Within DFT (r2SCAN), orthorhombic TiRhNiCu (space group No. 47) is found to have a unit cell volume of 50.39 Å³ and a number of formula units Z of 1. Within DFT (r2SCAN), LaRhF6 (space group R-3) is found to have a unit cell volume (hexagonal axes) of 372.0 Å³ and a number of atoms in the cell of 24. Within DFT (r2SCAN), orthorhombic barium zirconate (space group No. 74) is found to have a unit cell volume of 297.4 Å³ and a number of atoms in the cell of 20. alpha-tantalum was studied in DFT (LDA), where its unit cell volume equals 34.23 Å³, its number of atoms in the cell equals 2 and its volume per atom equals 17.11 Å³. Mg6VO8 (space group Fm-3m) was studied in hybrid DFT (HSE06), where its unit cell volume equals 591.0 Å³ and its number of formula units Z equals 4. Within DFT-PBEsol, Pb4MgS5 (space group I4) is found to have a unit cell volume (Z = 2) of 485.2 Å³. BaAg2Se2 (space group I4/mmm) was studied in DFT-PBEsol, where its unit cell volume equals 237.6 Å³, its number of atoms in the cell equals 10 and its volume per atom equals 23.76 Å³. TiAg2 (space group P4/nmm) was studied in r²SCAN+rVV10, where its unit cell volume (6 atoms) equals 101.8 Å³ and its volume per atom equals 16.97 Å³. Tl3AsSeS2 (space group Cm) was studied in DFT-PBEsol, where its unit cell volume (Z = 2) equals 370.7 Å³ and its volume per atom equals 26.48 Å³. Within DFT (r2SCAN), tetragonal V5Cr4Pd (space group No. 123) is found to have a unit cell volume (10 atoms) of 131.1 Å³ and a volume per atom of 13.11 Å³. Within revTPSS, tetragonal Ba2CuAl7 (space group No. 115) is found to have a unit cell volume of 223.6 Å³ and a number of atoms in the cell of 10. Within DFT (r2SCAN), rhombohedral YRuPd2Ga4 (space group No. 166) is found to have a unit cell volume (hexagonal axes) of 401.8 Å³ and a number of formula units Z of 3. tetragonal RhNiAs (space group No. 129) was studied in MACE-MPA-0 (machine-learned potential), where its unit cell volume (Z = 2) equals 80.24 Å³. monoclinic ZrTeSe2 (space group No. 11) was studied in r²SCAN+rVV10, where its unit cell volume equals 205.8 Å³ and its number of formula units Z equals 2. Within DFT (r2SCAN), monoclinic In2Sn (space group No. 12) is found to have a unit cell volume of 320.4 Å³ and a number of formula units Z of 4. hexagonal lanthanum manganite (space group No. 185) was studied in r²SCAN+U, where its unit cell volume equals 429.3 Å³ and its number of atoms in the cell equals 30. Within PET-MAD-S 1.6 (machine-learned potential), trigonal PdAuSnSb (space group No. 156) is found to have a unit cell volume of 87.62 Å³ and a number of formula units Z of 1. tetragonal Pd2AgCu3 (space group No. 139) was studied in DFT (r2SCAN), where its unit cell volume (Z = 4) equals 325.2 Å³. orthorhombic HoNiPb5 (space group No. 63) was studied in DFT (r2SCAN), where its unit cell volume equals 3669 Å³ and its number of atoms in the cell equals 140. Within GFN1-xTB (tight binding), rock-salt titanium nitride is found to have a unit cell volume of 73.50 Å³ and a number of formula units Z of 4. Within DFT (r2SCAN), tetragonal K2GeCl6 (space group No. 87) is found to have a unit cell volume of 469.7 Å³, a number of formula units Z of 2 and a volume per atom of 26.09 Å³. Within DFT-PBEsol, HfSb2 (space group P4/nmm) is found to have a unit cell volume (Z = 2) of 141.2 Å³ and a volume per atom of 23.53 Å³. Within PET-MAD-S 1.6 (machine-learned potential), monoclinic CsRbI8 (space group No. 7) is found to have a unit cell volume of 943.4 Å³, a number of formula units Z of 2 and a volume per atom of 47.17 Å³. monoclinic NpAmO5 (space group No. 15) was studied in DFT (r2SCAN), where its unit cell volume (Z = 4) equals 433.4 Å³. In5BNAs5 (space group Cm) was studied in DFT-PBEsol, where its unit cell volume equals 555.5 Å³, its number of formula units Z equals 2 and its volume per atom equals 23.14 Å³. trigonal ScSn2SbTe5 (space group No. 156) was studied in rVV10, where its unit cell volume equals 296.8 Å³, its number of formula units Z equals 1 and its volume per atom equals 32.98 Å³. Within MACE-MPA-0 (machine-learned potential), LiInSnO4 (space group Pmc21) is found to have a unit cell volume of 169.3 Å³, a number of atoms in the cell of 14 and a volume per atom of 12.09 Å³. ThRu2Os2As10P2 (space group C2/m) was studied in DFT-PBEsol, where its unit cell volume equals 598.1 Å³ and its number of atoms in the cell equals 34. monoclinic Cu2CoTeO6 (space group No. 15) was studied in r²SCAN+U, where its unit cell volume equals 448.4 Å³ and its number of atoms in the cell equals 40. Within DFT (r2SCAN), cubic ordered Al0.875In0.125 (space group No. 225) is found to have a unit cell volume (32 atoms) of 546.7 Å³. Within DFT-PBEsol, trigonal IrNi3Co6Al2 (space group No. 156) is found to have a unit cell volume (Z = 1) of 134.2 Å³ and a volume per atom of 11.18 Å³. Within r²SCAN+U, α-copper pyrovanadate is found to have a unit cell volume (88 atoms) of 1130 Å³ and a volume per atom of 12.84 Å³.